{"formula": "monoclinic Te6TiZn2Zr", "sg": "C2/m, no. 12", "xc": "r2SCAN+rVV10", "remark": "the magnetic order is undecided", "largest atomic moment [μB]": 0.09, "magnetisation [T]": 0.00, "size of the spin polarisation at Fermi level [%]": 36, "lead of parallel spins over the best other order [meV per magnetic atom]": 0.0}
{"formula": "orthorhombic CaGdO7TaTi", "sg": "Imma, no. 74", "xc": "DFT-r2SCAN", "largest atomic moment [μB]": 6.83, "magnetisation [T]": 0.00, "lead of parallel spins over the best other order [meV per magnetic atom]": -1}
{"formula": "hexagonal Mn2O8Sn3", "sg": "P63mc, no. 186", "xc": "r2SCAN+U", "largest atomic moment [μB]": 4.21, "magnetisation [T]": 0.00, "lead of parallel spins over the best other order [meV per magnetic atom]": -9}
{"formula": "hexagonal GaMn6Nb6Si4Zn", "sg": "P-62m, no. 189", "xc": "DFT-r2SCAN", "largest atomic moment [μB]": 3.29, "magnetisation [T]": 0.74, "size of the spin polarisation at Fermi level [%]": 51, "lead of parallel spins over the best other order [meV per magnetic atom]": 22}
{"formula": "monoclinic Ag8F48HgV7", "sg": "P21/m, no. 11", "xc": "DFT-r2SCAN", "remark": "the magnetic order is undecided", "largest atomic moment [μB]": 0.47, "magnetisation [T]": 0.01}
{"formula": "orthorhombic Fe10NdRe2", "sg": "Immm, no. 71", "xc": "DFT-r2SCAN", "remark": "4f moments left out", "largest atomic moment [μB]": 2.95, "magnetisation [T]": 1.57, "size of the spin polarisation at Fermi level [%]": 11, "lead of parallel spins over the best other order [meV per magnetic atom]": 84}
{"formula": "tetragonal Co2FeNi2", "sg": "I4/mmm, no. 139", "xc": "DFT-r2SCAN", "largest atomic moment [μB]": 2.97, "magnetisation [T]": 1.72, "size of the spin polarisation at Fermi level [%]": 51, "lead of parallel spins over the best other order [meV per magnetic atom]": 87}
{"formula": "rhombohedral GeIrO3", "sg": "R-3, no. 148", "xc": "DFT-r2SCAN", "remark": "the magnetic order is undecided", "largest atomic moment [μB]": 0.50, "magnetisation [T]": 0.16, "size of the spin polarisation at Fermi level [%]": 100, "lead of parallel spins over the best other order [meV per magnetic atom]": 0.0}
{"formula": "tetragonal AlNb2O6", "sg": "P42/mnm, no. 136", "xc": "DFT-r2SCAN", "largest atomic moment [μB]": 0.22, "magnetisation [T]": 0.00, "lead of parallel spins over the best other order [meV per magnetic atom]": -5}
{"formula": "BaFeTe3", "sg": "P21/c", "xc": "DFT-r2SCAN", "largest atomic moment [μB]": 3.18, "magnetisation [T]": 0.00, "lead of parallel spins over the best other order [meV per magnetic atom]": -80}
{"formula": "monoclinic NbO5Ru", "sg": "P21/c, no. 14", "xc": "r2SCAN+rVV10", "largest atomic moment [μB]": 1.26, "magnetisation [T]": 0.00, "size of the spin polarisation at Fermi level [%]": 0.00, "lead of parallel spins over the best other order [meV per magnetic atom]": -116}
{"formula": "trigonal C36Si35W", "sg": "P3m1, no. 156", "xc": "DFT-r2SCAN", "largest atomic moment [μB]": 0.73, "magnetisation [T]": 0.00, "lead of parallel spins over the best other order [meV per magnetic atom]": -9}
{"formula": "monoclinic Bi2FeGaO6", "sg": "Pc, no. 7", "xc": "r2SCAN+U", "largest atomic moment [μB]": 3.90, "magnetisation [T]": 0.00, "lead of parallel spins over the best other order [meV per magnetic atom]": -153}
{"formula": "hexagonal B2FeRu2Zr", "sg": "P-6m2, no. 187", "xc": "DFT-r2SCAN", "largest atomic moment [μB]": 3.21, "magnetisation [T]": 0.00, "size of the spin polarisation at Fermi level [%]": 0.00, "lead of parallel spins over the best other order [meV per magnetic atom]": -79}
{"formula": "monoclinic Cs5Ge3", "sg": "C2, no. 5", "xc": "DFT-r2SCAN", "largest atomic moment [μB]": 0.05, "magnetisation [T]": 0.00, "size of the spin polarisation at Fermi level [%]": 0.00}
{"formula": "monoclinic CrGa2O5", "sg": "P2/m, no. 10", "xc": "r2SCAN+U", "remark": "the magnetic order is undecided", "largest atomic moment [μB]": 1.97, "magnetisation [T]": 0.27, "size of the spin polarisation at Fermi level [%]": 100, "lead of parallel spins over the best other order [meV per magnetic atom]": 0.0}